Computed values

Compound & Symmetry & Functional & Result \\
\hline
monoclinic Bi2Sn3S8 & C2/m & r2SCAN+rVV10 & energy above hull 114 meV/atom; cohesive energy 3.47 eV/atom; density 5.02 g/cm³; formation energy with spin-orbit coupling -0.332 eV/atom \\
triclinic C13H14BrCuN3O6 & P-1 & r2SCAN+rVV10 & energy above hull 336 meV/atom; cohesive energy 4.74 eV/atom; density 2.04 g/cm³ \\
monoclinic Rb3BaPu2O9 & Cm & r2SCAN+U & energy above hull 71 meV/atom; density 6.39 g/cm³ \\
monoclinic AlTa(PO4)2(SO4) & Cc & r2SCAN & energy above hull 25 meV/atom; cohesive energy 5.73 eV/atom; density 3.64 g/cm³; formation energy with spin-orbit coupling -2.472 eV/atom \\
LaNiSb & F-43m & r2SCAN & energy above hull 88 meV/atom; cohesive energy 4.64 eV/atom; density 7.37 g/cm³; formation energy with spin-orbit coupling -0.935 eV/atom \\
triclinic BiInSn2Br8 & P-1 & r2SCAN+rVV10 & energy above hull 87 meV/atom; cohesive energy 2.75 eV/atom; density 4.66 g/cm³; formation energy with spin-orbit coupling -0.718 eV/atom \\
monoclinic PHF4 & P2_1/c & r2SCAN+rVV10 & energy above hull 24 meV/atom; cohesive energy 3.85 eV/atom; density 2.54 g/cm³ \\
rhombohedral MgCd4Se5 & R3m & r2SCAN+rVV10 & energy above hull 7 meV/atom; cohesive energy 2.93 eV/atom; density 5.17 g/cm³ \\